{"formula": "NbRh3 intermetallic", "sg": "No. 221", "xc": "MACE-MPA-0 (a learned potential that was trained on PBE), at its own relaxed structure and not DFT's", "cell volume (Z = 1) [Å³]": 59.80}